First-principles data

Sc2NiAl intermetallic [P4/mmm], (110) face, 4.5 Å film by HSEsol -> density of states within about 0.2 eV of the Fermi energy 0.936 states/eV per atom
NbVAu2 intermetallic [P4/mmm], +0.75% biaxial strain in the (110) plane by HSE -> density of states within about 0.2 eV of the Fermi energy 0.625 states/eV per atom, mean Fermi velocity ⟨v_F⟩ 4.469 10⁵ m/s, energy relative to the unstrained structure -0.066 meV/atom, average in-plane stress (tensile positive) 0.817 GPa
CaCoNi2Ga4 intermetallic [R-3m], -1.5% biaxial strain in the (10-10) plane by GGA-PBEsol (remark: doubtful: the average over energy may be far from the value at the Fermi level itself, and can even change the other way) -> density of states within about 0.2 eV of the Fermi energy 0.543 states/eV per atom
Nb2Co intermetallic [I4/mcm], -1.5% biaxial strain in the (110) plane by r²SCAN -> density of states within about 0.2 eV of the Fermi energy 0.859 states/eV per atom, energy relative to the unstrained structure 5.167 meV/atom, average in-plane stress (tensile positive) -3.795 GPa